PET-OMat-S (machine-learned potential) gives In₂AlGa₃P₄Sb₂ (space group Cm) a unit cell volume (24 atoms) of 617.0 Å³.
r²SCAN predicts that SnGa₄Se₇ (space group Pc) has a volume of the unit cell (Z = 2) of 650.5 Å³.